crystal  space group  functional  Neel temperature [K]  mean field temperature [K]  Curie Weiss temperature [K]  magnon bandwidth [meV]  fastest magnon speed [km/s]  slowest magnon speed [km/s]
Ag3Mg2RuO6  C2/m  r2SCAN meta-GGA  21  37  -59  7.8  6.4  1.2
Cu$_{10}$Mn$_{2}$Sb$_{4}$S$_{13}$  I$\bar{4}$2m  r2SCAN meta-GGA  88  145  -143  15  8.7  5.8